First-principles data

the study of a defect in DD-RSH-CAM (with r2SCAN+rVV10's lattice and size correction) predicts that Va<sub>Se</sub> in HoSeBr (Pmmn) (remark: 4f levels left out) has a defect's deepest level by DD-RSH-CAM, from the nearer band edge of 1.37 eV and an anion vacancy's donor level below the conduction-band bottom, by DD-RSH-CAM of 0.84 eV.